First-principles data

At the r2SCAN level, WRu40Si39 (space group I4/m) shows an enthalpy of formation of -0.61 eV atom⁻¹.
At the r2SCAN level, Ba2Pt3SbO12 (space group R-3m, #166) shows an enthalpy of formation of -1.34 eV atom⁻¹.
At the r2SCAN level, KAg2RhF6 (space group R-3, #148) shows an enthalpy of formation of -1.83 eV atom⁻¹.
At the SevenNet-0 (machine-learned potential) level, ReNi7 (space group Fm-3m, #225) shows an enthalpy of formation of -0.05 eV atom⁻¹.
According to PBEsol, Pb2CdSe3 (space group P-3m1, #164) has an enthalpy of formation of -0.51 eV atom⁻¹.
At the HSE06 level, NaNd3GeS7 (space group P63, #173) shows an enthalpy of formation of -1.73 eV atom⁻¹.
According to r2SCAN, YNi2Ge (space group Pnma, #62) has an enthalpy of formation of -0.62 eV atom⁻¹.
According to PBE, CrCl3 (space group C2/m) has an enthalpy of formation of -1.18 eV atom⁻¹. Experiment gives it a formation enthalpy of -136.2 kcal/mol, or -1.477 eV/atom (violet form).
According to r²SCAN+rVV10, Ba4BiPO (space group I4mm, #107) has an enthalpy of formation of -1.72 eV atom⁻¹.
At the BEEF-vdW level, LaPt4Al2 (space group I4/mmm, #139) shows an enthalpy of formation of -0.96 eV atom⁻¹.
According to r2SCAN, CuAs3O8 (space group C2/m, #12) has an enthalpy of formation of -1.11 eV atom⁻¹.
According to r²SCAN+SOC, ordered Ba1.5Sr1.5LaIn4 (space group I4/mmm, #139) (remark: doubtful: it includes the strain energy of another functional's geometry) has an enthalpy of formation of -0.56 eV atom⁻¹.
At the HSE06 level, BaLi2Te2 (space group I4/mmm, #139) shows an enthalpy of formation of -1.48 eV atom⁻¹.
According to r2SCAN, Mg2GaCr3S8 (space group R-3m, #166) has an enthalpy of formation of -1.18 eV atom⁻¹.
According to r²SCAN+U, LiMnFeF6 (space group P321, #150) has an enthalpy of formation of -2.88 eV atom⁻¹.
At the rVV10 level, Sr2AgP (space group R-3m) shows an enthalpy of formation of -0.74 eV atom⁻¹.
According to r2SCAN, tetragonal Mo2B has an enthalpy of formation of -0.33 eV atom⁻¹. When it is measured, the formation enthalpy is -25.5 kcal/mol (298 K).
At the r2SCAN level, La2Ni2Ag (space group Cmmm, #65) shows an enthalpy of formation of -0.30 eV atom⁻¹.
At the PET-MAD-S 1.6 (machine-learned potential) level, ordered In0.25Ga0.25Al0.5Sb (space group I-4, #82) shows an enthalpy of formation of -0.24 eV atom⁻¹.
At the r²SCAN-L level, Ge13Si3 (space group R3m) (remark: doubtful: it includes the strain energy of another functional's geometry) shows an enthalpy of formation of 0.01 eV atom⁻¹.
At the PBEsol level, ReSSe (space group F-43m) shows an enthalpy of formation of -0.53 eV atom⁻¹.
At the r2SCAN level, TaMn2Pd9 (space group P4/mmm, #123) shows an enthalpy of formation of -0.43 eV atom⁻¹.
According to PBEsol, ZnCdHfO4 (space group Amm2, #38) has an enthalpy of formation of -2.11 eV atom⁻¹.
At the PBEsol level, Ga4Al3NAs6 (space group R3m, #160) shows an enthalpy of formation of -0.25 eV atom⁻¹.